We ran r²SCAN+U on orthorhombic CrEu2O3 in Immm and found that its formation energy per atom is -2.78 eV/atom. When w-boron arsenide is calculated with r²SCAN, the static ε_r is 9.2. When Fe6Ir2RhAu3 in C2/m is calculated with PET-OMat-S (machine-learned potential), the polycrystalline shear wave velocity is 2.321 km s⁻¹ and the Θ_D (elastic) is 319.0 K. We ran r²SCAN+U on orthorhombic FeLi2Br4 in Cmmm and found that its B/G ratio is 1.63, its v_l is 3.23 km s⁻¹, its transverse acoustic velocity is 1.88 km s⁻¹, its average sound speed v_avg is 2.08 km s⁻¹, its θ_Debye is 217 K and its minimum phonon thermal conductivity is 0.47 W m⁻¹ K⁻¹. When orthorhombic NbLi2O3 in Immm is calculated with r²SCAN, the total magnetic moment per atom is 0.00 μ_B/atom. When monoclinic CrFe3Li3O8 in C2/m is calculated with r²SCAN+U, the on-site magnetic moment m_Cr is -1.75 μB. We ran r²SCAN on orthorhombic In3PAs2 in Pmm2 and found that its formation energy per atom is -0.38 eV/atom. When orthorhombic ZnNi4Ca in Cmmm is calculated with r²SCAN, the volume per atom is 13.9 Å^3/atom.